Simulation summary

| crystal | space group | system | functional | remark | result |
|---|---|---|---|---|---|
| tetragonal CrPd12Sn3 | P4/mmm | - | DFT (PBEsol) | - | net magnetization 0.17 Bohr magnetons per atom |
| trigonal CsKNaSb | P-3m1 | 300 K | r2SCAN+rVV10 | - | frequency at 50% cumulative lattice thermal conductivity for 100 nm grains 33 cm-1; frequency at 90% cumulative lattice thermal conductivity for 100 nm grains 78 cm-1 |
| tetragonal MgFeP | P4/nmm | - | r2SCAN meta-GGA | metallic, and in good metals electrons carry most of the heat | K/G 1.56; longitudinal speed of sound 6.85 km s⁻¹; transverse elastic wave velocity v_t 4.03 km s⁻¹; v_m 4.46 km s⁻¹; Debye temperature T_D 541 K; κ_L,min 1.4 W/(m K) |
| Aurivillius-phase La2Bi2Ti3O12 | - | - | r2SCAN meta-GGA | - | mass density 7.12 g/cm³; energy relative to the most stable decomposition products 2 meV per atom; energy of cohesion 6.17 eV atom⁻¹ |